Calculated properties

DFT (r2SCAN) predicts that Pt8In2As (No. 123) has a DOS(E_F) (with SOC) of 0.41 per eV per atom.

rMS-RPBEl predicts that layered perovskite Sr2VO4 has a magnetic moment of 0.14 μB/atom.

HSE06 + SOC gives conduction-band electrons in NaNbSe2 (No. 194) a highest power factor normalised by the relaxation time at room temperature of 22 ×10¹⁰ W/(m K² s), a highest power factor normalised by the relaxation time at 600 K of 59 ×10¹⁰ W/(m K² s) and a highest power factor normalised by the relaxation time at 900 K of 90 ×10¹⁰ W/(m K² s).

DFT (r2SCAN) gives Sc2Pt5Zn(1 0 0) (No. 55) (11.1 Å film) an E_surf of 2.07 J/m^2.

r²SCAN+rVV10 gives Ba3LaYS6 (R-3c) (at 300 K) a κ_lat of 1.7 W m-1 K-1, a lattice contribution to thermal conductivity in the isotopically pure limit of 1.7 W m-1 K-1, a phonon thermal conductivity for a grain size of 100 nm of 1.3 W m-1 K-1, a phonon thermal diffusivity of 1.2 mm²/s, a volumetric heat capacity at constant volume of 1.38 MJ/(m³ K) and a heat-capacity-weighted mean anharmonic linewidth relative to frequency (%) of 2.2.

DFT (r2SCAN) predicts that Ru4ZnSi3 (No. 229) has a magnetic moment of 0.00 μB/atom.

DFT (r2SCAN) gives Zn2MnAl3S8 (No. 166) an ω_max of 448 cm^-1, a ⟨ω_ph⟩ of 246 cm^-1, a θ_D (from mean phonon frequency) of 471 K, a largest gap in the phonon spectrum of 0 cm^-1, a ZPE of 45.7 meV atom⁻¹ and a mass-specific isochoric heat capacity at 298 K of 0.587 J g⁻¹ K⁻¹.

DFT (r2SCAN) gives ordered Hf2.5Ti0.5Rh2 (No. 123) an elastic shear modulus of 54.0 GPa, an E of 146 GPa, a ν of 0.35, a ρ of 12.7 g/cm³, a bulk modulus −V(∂P/∂V) of 166 GPa and a universal anisotropy index (5G_V/G_R + K_V/K_R − 6) of 0.29.

DFT (r2SCAN) predicts that Hf3NiPt2Zn3 (P-62m) has an average QTAIM charge of Hf of 1.76 e, an average QTAIM charge of Ni of -0.92 e, an average QTAIM charge of Pt of -2.01 e and an average QTAIM charge of Zn of -0.11 e.

hybrid DFT (HSE06) gives TiZnAl (No. 194) (-1% uniaxial strain along [1-100]) a volume of 15.3 Å3/atom.

DFT (r2SCAN) gives Bi2MgTiO6 (P4mm) an E above hull of 63 meV atom⁻¹, an energy of cohesion of 5.00 eV atom⁻¹, a ρ of 7.32 g/cm³ and a formation energy E_f calculated with spin–orbit coupling (SOC) of -2.107 eV atom⁻¹.

r²SCAN+U gives Zn2MnF6 (No. 146) a ratio of bulk to shear moduli (K/G) of 2.35, a longitudinal speed of sound of 4.63 km/s, a transverse speed of sound of 2.41 km/s, a Debye velocity of 2.70 km/s, a Debye temperature of 343 K and a minimal lattice thermal conductivity (k_min) of 0.96 W m-1 K-1.

G0W0 from r²SCAN gives MnGeO4 (I41md) (start: r²SCAN) a splitting between majority- and minority-spin conduction band minima in r²SCAN-based G0W0 of 0.00 eV and a VBM spin splitting from G0W0 with an r2SCAN starting point of 0.00 eV.

DFT (r2SCAN) gives Ga4SiO8 (No. 12) a compression modulus of 186 GPa.

DFT (r2SCAN) gives Ni9GaSb2 (P4/mmm) an elastic stiffness constant C11 of 295 GPa, an elastic stiffness constant C12 of 139 GPa, an elastic stiffness constant C13 of 150 GPa, an elastic stiffness constant C33 of 278 GPa, an elastic stiffness constant C44 of 104 GPa and an elastic stiffness constant C66 of 95.6 GPa.

DFT (r2SCAN) gives DyBe13 (Fm-3c) a plasma energy of 4.22 eV, a Fermi velocity v_F (rms) of 6.05 ×10⁵ m/s and a product of resistivity and mean free path of 17.7 ×10⁻¹⁶ Ω m².

hybrid DFT (HSE06) gives S_Si at the TiSi(001)/Si(111) interface (1.95×10¹⁴ per cm²) (remark: a lone dopant may differ; an idealized interface; the same calculation in r2SCAN failed its lab check) an electron Schottky barrier height shift, doped minus undoped of -0.12 eV.

r²SCAN and r²SCAN+rVV10 predicts that ordered Mg0.2Cd0.8Se (No. 160) (remark: signs depend on the cell's orientation) has a linear electrooptic coefficient r33 (electronic only) of 2.96 pm/V, a linear electrooptic coefficient r22 (electronic only) of -2.35 pm/V, a linear electrooptic coefficient r13 (electronic only) of -1.48 pm/V and a linear electrooptic coefficient r51 (electronic only) of -1.50 pm/V.

DFT (PBEsol) predicts that LaCu2GaGe (I4mm) has a frequency of the lowest Γ-point optical mode (negative values denote imaginary frequencies) of 53.05 cm^-1, a basal-plane resistivity due to electron-phonon scattering at room temperature of 16.15 micro-ohm cm, a phonon contribution to the c-axis resistivity at room temperature of 11.49 micro-ohm cm, an EPC constant λ of 0.342 and a mean free path l_e of conduction electrons at room temperature of 9.854 nm.

DFT (r2SCAN) gives Sc2MgPd4Ga (R-3m) an elastic shear modulus of 34.4 GPa, an E of 94.5 GPa, a ν of 0.37, a ρ of 7.74 g/cm³, a bulk modulus −V(∂P/∂V) of 125 GPa and a universal anisotropy index (5G_V/G_R + K_V/K_R − 6) of 1.3.

DFT (r2SCAN) predicts that SrPt3P (No. 129) has a ρ (I ∥ a) at room temperature of 200 micro-ohm cm and a resistivity ρ_c at room temperature of 150 micro-ohm cm.

PET-OMAD-S (machine-learned potential) predicts that eta-AuSn4 (No. 68) (+1.6% uniaxial strain along [100]) (remark: without LO-TO splitting) has a top zone-centre optical mode of 138 cm^-1.

r²SCAN+DMFT at 600 K with no U on the anions and a fixed double counting gives Mn2NH (R-3m) (double counting: fixed, bands: r2scan, kelvin: 600, wavelength: 5000) an E_g from paramagnetic DMFT optics of 0.0 eV, a DMFT-calculated reflectivity R at λ = 5000 nm of 81 %, an absorption coefficient at a wavelength of 5000 nm from dynamical mean-field theory of 24.1 per μm, a ratio of DMFT to DFT optical spectral weight up to 0.5 eV of 48 %, a flat-surface solar absorptivity calculated by DMFT of 40 % and a DMFT luminous transmittance of a 10 nm thick metallic film of 27 %.

DFT (r2SCAN) gives SrPd2SbAs (No. 139) a hyperbolic bandwidth of 0.00 eV and a mean imaginary dielectric constant ε₂ due to interband transitions at wavelengths of 800 to 2500 nm of 27.